[r2SCAN meta-GGA] Ga3Na3S4 (space group C2/m): cell volume (40 atoms) = 857.6 Å³
[DFT (PBEsol)] TlRbI2 (space group R-3m): cell volume (hexagonal axes) = 535.6 Å³, number of atoms in the cell = 12
[r²SCAN+rVV10] Rb3TlAu6Se5 (space group P31m): cell volume (Z = 1) = 453.4 Å³
[r2SCAN meta-GGA] La3BN (space group Pnma): cell volume = 460.8 Å³, number of atoms in the cell = 20
[r²SCAN+SOC] Ga2Au3Ca (space group Cmmm): cell volume = 230.6 Å³, number of atoms in the cell = 12
[DFT (PBEsol)] PoGa2S4 (space group I4/m): cell volume (Z = 2) = 327.3 Å³
[PET-OMat-S (machine-learned potential)] BiCd2SbO6 (space group R-3): cell volume (hexagonal axes) = 441.6 Å³, number of formula units Z = 3, volume per atom = 14.72 Å³
[MS1] Ni2PdFe (space group P4/mmm): cell volume (4 atoms) = 47.99 Å³
[r2SCAN meta-GGA] famatinite Cu3SbS4 (space group I-42m): cell volume = 309.9 Å³, number of formula units Z = 2, volume per atom = 19.37 Å³
[MS0] rhombohedral LaGaO3 (space group R-3c): cell volume (hexagonal axes, 30 atoms) = 356.2 Å³
[r2SCAN meta-GGA] OsCdNa2N4 (space group I-42m): cell volume = 250.6 Å³, number of formula units Z = 2
[r2SCAN meta-GGA] Ga2EuSi2O8 (space group P-3): cell volume = 184.5 Å³, number of atoms in the cell = 13
[MACE-MPA-0 (machine-learned potential)] Cu5AuAg2 (space group Immm): cell volume (Z = 4) = 459.0 Å³
[r2SCAN meta-GGA] Mo2Be2Mg2CaN6 (space group P-3m1): cell volume (Z = 1) = 121.3 Å³
[r2SCAN meta-GGA] AuInSn (space group C2/m): cell volume = 296.7 Å³, number of formula units Z = 4
[DFT (PBEsol)] SnTiBa2O6 (space group Pmm2): cell volume (Z = 1) = 137.0 Å³, volume per atom = 13.70 Å³